Computed values

[HSE06 + SOC] PdTa2Se2S4 (space group C2/m): S (undoped, highest-σ direction, 300 K) = -20 μV/K, S (undoped, highest-σ direction, 600 K) = -11 μV/K, thermopower S at room temperature (undoped, direction of second-highest electrical conductivity) = -22 μV/K, thermopower S at 600 K (undoped, direction of second-highest electrical conductivity) = -18 μV/K, thermopower S at 900 K (undoped, direction of second-highest electrical conductivity) = -23 μV/K
[r2SCAN+rVV10] rhombohedral CuFeO2(01-12) with a bcc Mo(100) overlayer: shortest distance across the interface = 1.97 Å, interface dipole potential step ΔV = -0.654 eV
[r2SCAN+rVV10] Zr4GeSi (space group I422), -4.5% biaxial strain in the (100) plane: volume per atom = 18.4 A^3/atom
[DFT-LDA] MnLiRb2H6 (space group P-3m1): total magnetic moment per atom = 0.20 μB per atom